First-principles data

formula  symmetry  functional  remark  result
La2NiAl6Si4  R-3m  DFT-r2SCAN  -  net magnetic moment 0.00 μB per formula unit
FrLi3Al8Sb4Te8  I-4m2  r2SCAN+D4  -  net magnetic moment 0.00 μB per formula unit
Zn2Fe3N3  P63/mmc  DFT-r2SCAN  -  magnetic moment per formula unit 0.00 μB
FeGe2  Fmmm  DFT-HSE06  -  magnetic moment 0.00 μB/formula unit
Pd2HfO5  P21  DFT-r2SCAN  -  net moment 0.00 μB/formula unit
Mg6HgH12  R-3  DFT-r2SCAN  -  total magnetic moment per formula unit 0.00 Bohr magnetons
La2Ni3MnSn4  P-4m2  AM05  not the ground state  total magnetic moment per formula unit 3.51 μB
BaCuGe2O6  P-4  DFT-r2SCAN  -  total spin moment per formula unit 0.00 μB
K2PtBi2  P21/c  r2SCAN+rVV10  -  total spin moment per formula unit 0.00 μB
Mg3CdTeSe3  Cm  r2SCAN+rVV10  -  magnetic moment 0.00 μB per formula unit
KPb4Se5  C2/m  DFT-r2SCAN  -  magnetic moment per formula unit 0.00 μB
CaPdBr6  R-3  r2SCAN+rVV10  -  magnetic moment 0.00 μB per formula unit
1T-VCl2  -  HSE06+D3  -  total magnetic moment per formula unit 0.00 μB
EuBiW2O9  Pnma  DFT-PBEsol  -  total magnetic moment 6.00 μB per formula unit
BaSiO3  R-3m  DFT-r2SCAN  -  net moment 0.00 μB/formula unit
Ni5B3  C2/c  DFT-r2SCAN  -  total magnetic moment 0.00 μB per formula unit
Mg6Ge9N16  P1  DFT-r2SCAN  -  magnetic moment 0.00 μB/formula unit
SrHgSn2O6  Pmn21  DFT-r2SCAN  -  total magnetic moment 0.00 μB per formula unit
cubic V3Si  -  SCAN  -  total magnetic moment per formula unit 0.83 μB
ZnCr2(PO4)2  C2/c  r2SCAN+U  -  magnetic moment 0.00 μB per formula unit
NiCoMn2O6  R3  r2SCAN+U  -  net magnetic moment 1.0 μB per formula unit
TmFe2Ge2  I4/mmm  DFT-PBE  another spin order may be lower  total magnetic moment 3.72 μB per formula unit
LaRh3B2  C2/m  DFT-r2SCAN  -  net magnetic moment 0.00 μB per formula unit
Mg2ZrNi  P4mm  DFT-r2SCAN  -  net moment per formula unit 0.42 μB
SrAlSn  P63/mmc  DFT-r2SCAN  -  magnetic moment per formula unit 0.00 μB
CrMn2Pd  Fm-3m  OFR2  doubtful  total spin moment per formula unit 4.90 μB
HgTh2N2S2  P42/nmc  DFT-HSE06  -  net moment 0.00 μB/formula unit
ScFeBC  P4mm  DFT-PBEsol  another spin order may be lower  total magnetic moment per formula unit 1.50 Bohr magnetons
Mn2Rh5GeB2  P4/mbm  DFT-r2SCAN  -  total magnetic moment 0.00 μB per formula unit
BaIrO3  Pm-3m  RPBE  doubtful; other calculations of this phase find no net moment  total magnetic moment per formula unit 0.89 Bohr magnetons
FeRuCo6Si8  R3  DFT-PBE  another spin order may be lower  net magnetic moment 1.63 μB/formula unit
NaLiZnTe2  P3m1  r2SCAN+rVV10  -  total magnetic moment 0.00 μB/formula unit